DFT results

| Crystal | Symmetry | System | Theory | Remark | Result |
|---|---|---|---|---|---|
| ordered IrBiSe0.5S0.5 | No. 4 | - | r2SCAN meta-GGA | - | atomic volume 21 Å3/atom |
| lanthanum platinum antimonide (La5PtSb2) | No. 55 | - | r2SCAN+rVV10 | metallic, and in good metals electrons carry most of the heat | K/μ 2.07; longitudinal sound velocity 3.47 km/s; speed of sound (transverse waves) 1.88 km/s; v_m 2.10 km/s; Debye characteristic temperature 198 K; minimum phonon thermal conductivity 0.40 W m⁻¹ K⁻¹ |
| NaGeO(PO4) | No. 15 | - | r2SCAN shifted to the HSE06 gap | - | refractive index n for 589 nm light polarised nearly normal to the b–c plane 1.70; real part of the refractive index for E ∥ b at 589 nm 1.72; refractive index at 589 nm at 7° to the c axis 1.73 |
| CsCa2Cr2H11 | I4/mmm | - | r2SCAN meta-GGA | - | max. magnon speed 11 km/s |
| Y4C5 | Pbam | - | r2SCAN+rVV10 | - | atomic volume 16 Å3/atom |
| R-3c IrF3(01-12) on C2/c Ta2O5(100) | - | - | r2SCAN+rVV10 with HSE06 band edges | - | hole barrier from IrF3 into Ta2O5 1.96 eV; electron barrier from Ta2O5 into IrF3 0.51 eV |
| ordered Mg0.5Zn0.5Se | No. 160 | Mg vacancy | r2SCAN+rVV10 with HSE06 band edges | - | zero-phonon energy for electron capture at a centre of charge -1 1.16 eV; E_rel (e⁻ capture at q = -1) 0.45 eV; average phonon energy for electron capture in charge state -1 26 meV; Huang–Rhys factor S (lower bound, electron capture, q = -1) 17.6; classical energy barrier to non-radiative electron capture by the defect in charge state -1 0.27 eV; peak emission energy E_em for electron capture at charge -1 (if radiative) 0.70 eV |
| cesium silver chloride (Cs5AgCl4) | No. 139 | -0.8% uniaxial strain along [001] | LMBJ | - | calculated bandgap 1.6 eV |
| β-LiPb | - | substitutional Ni on the Li site, 12.5% Ni | PBEsol+DMFT | - | largest paramagnetic-state d-shell local moment at long times 0.075 μ_B; maximum instantaneous local moment of a d shell 0.953 μ_B |
| Sc2ZrCo3 | P-3m1 | - | r2SCAN + SOC | - | zirconium orbital moment m_orb for S ∥ c -0.007 μ_B |
| CmBr2Cl | No. 6 | - | r2SCAN+rVV10 | - | per-atom curium 6d orbital population (occupied states) 1.7; per-atom curium 5f orbital population (occupied states) 7.1; occupied Cm 5f band center relative to the VBM -2.06 eV; occupation n_4p per Br atom 5.3; occupied Br 4p band center relative to the valence band maximum -1.58 eV; occupation n_3p per Cl atom 5.4 |
| YBi(AsO4)2(100) | No. 119 | 2 O termination above YBiAs2O4, from the bulk band edges | r2SCAN meta-GGA | - | VBM depth below vacuum 7.4 eV |